DFT results

Ra2PoF8 in Imm2 by r²SCAN shifted to the HSE06 gap -> long-wavelength refractive index 1.69, ε_∞ 2.84, real part of the complex refractive index at 589 nm 1.70, Δn(λ → ∞) 0.052, optical birefringence at 589 nm 0.055, constringence 55
OSn2Zr6 in P4/mnc, no. 128 by r²SCAN -> intensity reflection coefficient at 450 nm 46 %, intensity reflection coefficient at 550 nm 48 %, intensity reflection coefficient at 633 nm 53 %, intensity reflection coefficient at 650 nm 54 %
double perovskite AlNbO6Sr2, under biaxial strain of -0.5% in the (110) plane by GGA-PBEsol (remark: without LO-TO splitting) -> highest Γ-point phonon frequency 847 cm^-1
CuGdSeSrTe2 in Cmcm, no. 63 by r²SCAN+rVV10 -> zz component of the Te electric-field-gradient tensor in its principal axis system 13.2 ×10²¹ V/m², tellurium electric field gradient (EFG) asymmetry parameter 0.27, zz component of the Se electric-field-gradient tensor in its principal axis system 10.7 ×10²¹ V/m², selenium electric field gradient (EFG) asymmetry parameter 0.76
B2CaF8 in C2/m, no. 12, electrons as charge carriers by HSE06 + spin-orbit coupling -> Seebeck coefficient at 900 K and a carrier concentration of 1e+18 cm⁻³ -590 μV K⁻¹, Seebeck coefficient at 900 K and a carrier concentration of 1e+19 cm⁻³ -393 μV K⁻¹, Seebeck coefficient at 900 K and a carrier concentration of 1e+20 cm⁻³ -203 μV K⁻¹, Seebeck coefficient at 900 K and a carrier concentration of 1e+21 cm⁻³ -63 μV K⁻¹
NiO6PuRa2 in Fm-3m, no. 225 by HSE -> theoretical smallest direct gap 2.46 eV
Ba2CaO6W in C2/m, no. 12 by r²SCAN -> effective LO phonon energy ħω_LO 60 meV
AuCuMg3Y2 in C2, no. 5, atomic ordering with C2 symmetry by HSE (remark: doubtful: it includes the strain energy of another functional's geometry) -> E_form -0.33 eV/atom
Al4C2SSe in I-4, no. 82, free holes by r²SCAN + spin-orbit coupling -> max. power factor/τ (Seebeck magnitude ≥ 100 μV/K, T = 300 K) 25 ×10¹⁰ W/(m K² s)
wurtz-stannite CdLi2S4Sn by r²SCAN -> zz component of the Li electric-field-gradient tensor in its principal axis system -0.022 ×10²¹ V/m², lithium electric field gradient (EFG) asymmetry parameter 0.78, Li quadrupolar coupling magnitude 0.021 MHz, highest nuclear quadrupole resonance frequency of lithium 0.012 MHz, zz component of the Cd electric-field-gradient tensor in its principal axis system 1.38 ×10²¹ V/m², cadmium electric field gradient (EFG) asymmetry parameter 0.32
AlFe2O6V in R3, no. 146 by HSE -> highest magnetic moment on any atom 3.97 μB, saturation magnetization 0.96 T, energy gain of the FM state over the most stable alternative spin configuration -106 meV per magnetic atom
GeN2Ti4 in Cmcm, no. 63, under uniaxial strain of +1.5% in the [100] direction by r²SCAN -> atomic volume 12.4 Å³ per atom
Pd3RhZr8 in P4/mmm, no. 123 by r²SCAN -> resistivity at room temperature with current parallel to a 27 micro-ohm cm, resistivity ρ_c at room temperature 58 micro-ohm cm
CFe2Si2Zr2 in C2/m, no. 12 by r²SCAN -> logarithmic derivative of the magnetic moment with respect to volume 1.27, bulk modulus −V(∂P/∂V) 166 GPa
Cl2PtTe in P-1, no. 2 by r²SCAN+rVV10 -> average electron effective mass 0.61 mₑ
ZrO2 covered by largely disordered La3Pt by r²SCAN (remark: a learned potential made the glass; this method failed its lab check) -> effective gate work function φ_m,eff 3.495 eV
Hf6CrBi2 in P-62m by r²SCAN -> Hf 5d electron count per atom (filled states) 3.1, barycentre of the filled part of the Hf 5d band referenced to the Fermi energy -1.87 eV, Cr 3d electron count per atom (filled states) 5.1, barycentre of the filled part of the Cr 3d band referenced to the Fermi energy -2.01 eV, Bi 6s electron count per atom (filled states) 1.5, barycentre of the filled part of the Bi 6s band referenced to the Fermi energy -12.10 eV
In2NiPd in Pmm2, no. 25, under biaxial strain of +1% in the (001) plane by HSE -> theoretical E_gap 0.00 eV
Nb2PdTi3 in P4/mmm, no. 123 by GGA-PBEsol -> minimum optical phonon frequency ω_min at the Γ point (imaginary modes negative) 85.47 cm^-1
MgIr4Si6 in I-42m by r²SCAN -> shortest Ir–Si bond length 2.32 angstrom, shortest Mg–Ir bond length 2.84 angstrom
F14Hg9O2 in P-3, no. 147 by r²SCAN+rVV10 -> theoretical smallest same-k valence-to-conduction gap with SOC 0.78 eV
In3Y5 in P63/mcm, no. 193 by r²SCAN -> DOS at the Fermi level 1.19 per eV per atom
Pu2RbSe6Tl3 in C2/m, no. 12 by r²SCAN+rVV10 -> E_form -1.15 eV/atom
CaMgO4Si in Pnma, no. 62 by r²SCAN + spin-orbit coupling -> energy separation of the spin-split valence bands 0.00 meV, α (VB spin splitting) 0.00 eV Å, spin-splitting energy ΔE (CB) 0.00 meV, conduction-band spin-splitting coefficient α 0.00 eV Å